Computed values

MgFePd6 (No. 123) by PBEsol+SOC → net magnetic moment 4.03 μB/formula unit
Fe3NiP2 (Pmc21) by r²SCAN (remark: the magnetic order is undecided) → net magnetic moment 4.09 μB/formula unit
PtPd4CoSi3 (Pm) by PBEsol (remark: another spin order may be lower) → net magnetic moment 0.79 μB/formula unit
MnTiF6 (No. 148) by BLYP (remark: other calculations of this phase find no net moment) → net magnetic moment 5.00 μB/formula unit
Ag32O16N15HS8 (No. 1) by r2SCANh → net magnetic moment 0.00 μB/formula unit
La5RhSn2 (No. 55) by r²SCAN → net magnetic moment 0.00 μB/formula unit
La3CeCo2Ni2N2 (No. 69) by PBEsol (remark: another spin order may be lower) → net magnetic moment 0.73 μB/formula unit
W31Ru (No. 225) by r²SCAN → net magnetic moment 0.81 μB/formula unit
CaEu4N3 (No. 12) by r²SCAN → net magnetic moment 28.86 μB/formula unit
Co3Ru2Cu2 (No. 12) by r²SCAN (remark: another spin order may be lower) → net magnetic moment 7.39 μB/formula unit
Ta4CN (No. 12) by r²SCAN → net magnetic moment 0.00 μB/formula unit
Tl3UF7 (No. 8) by r2SCAN+rVV10 (remark: the magnetic order is undecided) → net magnetic moment 2.00 μB/formula unit